{"formula": "rock-salt SnSb", "sg": "Fm-3m", "xc": "Eliashberg theory (on r2SCAN's linear response, with PBEsol's spin-orbit correction)", "coherence length without defects in r2SCAN, with any correction for spin-orbit coupling [nm]": 441, "product of λ and the phonons' mean square energy in r2SCAN, with any correction for spin-orbit coupling [meV²]": 82, "logarithmic mean energy of the phonons that couple in r2SCAN, with any correction for spin-orbit coupling [meV]": 10.2}
{"formula": "Sr2Ir2CuSi3", "sg": "Amm2", "case": "spin-orbit: if heavy", "xc": "Eliashberg theory (on r2SCAN's linear response, with PBEsol's spin-orbit correction)", "coherence length without defects in r2SCAN, with any correction for spin-orbit coupling [nm]": 2192, "product of λ and the phonons' mean square energy in r2SCAN, with any correction for spin-orbit coupling [meV²]": 187}